Calculated properties

Q: What does r2SCANh give for Li1 Nb6 O12 in C2/c?
A: The volume is 11 Å3/atom.

Task: estimate the optB88-vdW result for arsenic-site tin in As1 Ba2 O6 Sc1 in Fm-3m (1/4 substitution) (remark: doubtful: it includes the strain energy of another functional's geometry).
Answer: substitution energy 0.1 eV

Q: What does MACE-MPA-0 (machine-learned potential) give for RbAuSeTe2 in C2/c (remark: without LO-TO splitting)?
A: The highest phonon wavenumber at q = 0 (without LO–TO splitting) is 188 cm-1.

Task: estimate the mBEEF result for Mn1 O4 Rb3 in I-42m (under 1 GPa pressure).
Answer: magnetic moment per atom 0.2 Bohr magnetons per atom

Q: What does optPBE-vdW give for Au1 C1 Mn1 Sc2 in P4/mmm (remark: not the ground state)?
A: The density of states within about 0.2 eV of the Fermi energy is 0.845 states/eV per atom, the spin polarization P close to the Fermi level is -51.60 % and the maximum site-projected spin moment is 2.029 μB.

Q: What does r2SCAN+rVV10 give for r-boron nitride in R3m?
A: The square root of the c-axis mean-square displacement (MSD) of B at 298 K is 0.116 Å, the rms vibrational amplitude of boron in a direction perpendicular to c at 298 K is 0.051 Å, the square root of the c-axis mean-square displacement (MSD) of N at 298 K is 0.127 Å and the rms vibrational amplitude of nitrogen in a direction perpendicular to c at 298 K is 0.049 Å.

Q: What does r2SCAN give for the (0001) surface of TeO2 in P3221?
A: The surface energy σ is 0.2 J/m2.

Task: estimate the r2SCAN result for Ca1 Ge6 Ni4 in I-42m.
Answer: real part of the dielectric function at 633 nm 4.6 and imaginary relative permittivity (2nk) at 633 nm 24